DFT results

formula, symmetry, functional, remark, result
Ba3AsCl3, "Pm-3m, No. 221", DFT (PBEsol), doubtful, mean high-frequency relative permittivity 5.431; isotropically averaged refractive index n(λ → ∞) 2.330
SnIn2SrO6, "R-3, No. 148", r2SCAN meta-GGA, -, mean high-frequency relative permittivity 3.422; isotropically averaged refractive index n(λ → ∞) 1.850; optical birefringence (extraordinary minus ordinary) -0.218